Compound & Symmetry & Case & Method & Remark & Result \\
\hline
TmFe₂Ge₂ & I4/mmm & - & r2SCAN & - & M$_{tot}$ (excl. 4f) 5.26 μB per formula unit; magnetization μ₀M without 4f moments 0.75 T; percentage spin polarisation at E$_{F}$ without 4f moments -3 \\
Bi$_{2}$PtNi & No. 164 & - & r2SCAN & - & theoretical band gap in the presence of spin-orbit coupling 0.00 eV \\
orthorhombic RuSrO$_{3}$ & - & single silver impurity atom & r2SCAN & it replaces Sr; with a chemical potential of -5.52 eV for the replaced atom & solution energy E$_{sol}$ (elemental solute reference) 0.81 eV \\
Ba2MnSnO6 & Fm-3m & - & r²SCAN+U & - & shear modulus μ 110 GPa; E 270 GPa; ν 0.22; ρ$_{calc}$ 6.97 g/cc; inverse volume compressibility 163 GPa; universal anisotropy index A^U 0.04 \\
ordered MgGe$_{0.5}$Si$_{0.5}$N$_{2}$ & No. 31 & silicon-site chromium & r²SCAN, against HSE06's band edges & - & donor energy level below the bottom of the conduction band 2.20 eV; acceptor ionization energy 3.57 eV; trap depth of the deepest defect level, relative to the nearest band edge 1.77 eV \\
ordered BaSe$_{0.5}$S$_{0.5}$ & No. 166 & sulfur-site nitrogen & r²SCAN+rVV10 with HSE06 band edges & - & spectral width of the emission at room temperature (h⁺ capture, initial q = -1) 0.42 eV \\
ZnTm & No. 221 & - & rVV10 & - & E$_{form}$ -0.36 eV per atom \\
β-SiC & - & silicon on the carbon site & DD-RSH-CAM & further charges may be stable & (0/+) thermodynamic transition level above the valence band edge 0.53 eV; (0/+) thermodynamic transition level below the conduction band edge 1.92 eV \\